DFT results

## Lu₂Nb₂O₇ (space group Fd3̄m, #227)
r²SCAN results
ΔE_hull: 89 meV/atom
cohesive energy of the solid: 7.02 eV atom⁻¹
DOS at EF: 0.03 per eV per atom
bare linear specific-heat coefficient γb: 0.9 mJ/(mol K²)
density: 8.10 g cm⁻³

## Co₃NiSiGe (space group Pmn2₁, #31), (1 0 0) surface plane, 3.7 Å film
PBEsol+DMFT results
electronic specific-heat coefficient γ: 71.10 mJ/(mol K²)

## 6H-RbMgCl3 (space group P63/mmc)
r2SCAN+rVV10 results
vibrational entropy at 50 K: 30.5 J/(mol K)
vibrational entropy at 100 K: 76.5 J/(mol K)
vibrational entropy at 200 K: 145.0 J/(mol K)
vibrational entropy at 298 K: 190.5 J/(mol K)
vibrational entropy at 600 K: 275.0 J/(mol K)
vibrational entropy at 1000 K: 338.0 J/(mol K)

## InGa₃Al₂Sb₆ (space group Pmm2, #25)
PET-OMAD-S (machine-learned potential) results
lowest zone-center optical phonon frequency (negative if imaginary): 36.81 cm⁻¹
average linear thermal expansion coefficient at 300 K: 4.330 ppm/K
Grüneisen coefficient at a temperature of 300 K: 0.472
isobaric heat capacity Cp at T = 300 K: 283.1 J/(mol K)
entropy at 298.15 K: 462.1 J/(mol K)